Calculations on Zr substituting for Tb (ZrTb) in hexagonal Tb₃CuSnS₇ in P6₃, #173 (under the most favorable growth conditions for the defect) with r2SCAN with HSE06 band edges yield a formation energy with Fermi level at valence band top (charge +1) of -0.31 eV.